TlHoTe4 (P4/nbm)
functional: r²SCAN+rVV10
unit cell volume: 391.1 Å³
number of atoms in the cell: 12

Mn11Sb8 (#62)
functional: r2SCAN meta-GGA
unit cell volume: 1513 Å³
number of atoms in the cell: 76
volume per atom: 19.91 Å³

TlBi4In7S18 (#6)
functional: r2SCAN meta-GGA
unit cell volume: 736.8 Å³
number of atoms in the cell: 30

WNi4 (#87)
functional: MEAM (force field)
unit cell volume: 116.6 Å³
number of formula units Z: 2

Sc4TiIr5 (#123)
functional: DFT (PBEsol)
unit cell volume (10 atoms): 159.1 Å³

YbIrIn5 (#123)
functional: MACE-MPA-0 (machine-learned potential)
unit cell volume: 166.8 Å³
number of formula units Z: 1

HfLiAu3Hg (Cm)
functional: r2SCAN meta-GGA
unit cell volume: 220.5 Å³
number of formula units Z: 2

PbZn4SSe4 (#119)
functional: PET-OMAD-S+D3(BJ) (machine-learned potential)
unit cell volume (Z = 2): 469.2 Å³
volume per atom: 23.46 Å³

Ga3AlN3As (R3m)
functional: PET-OMat-S (machine-learned potential)
unit cell volume (hexagonal axes, 24 atoms): 338.0 Å³
volume per atom: 14.08 Å³

CaCl2-type calcium dibromide
functional: TPSS
unit cell volume: 205.7 Å³
number of formula units Z: 2

copper(I) orthovanadate (#121)
functional: r²SCAN+U
unit cell volume: 187.8 Å³
number of formula units Z: 2

ordered Hg0.6Zn0.4S0.2Te0.8 (#160)
functional: HISS
unit cell volume (hexagonal axes, 30 atoms): 909.2 Å³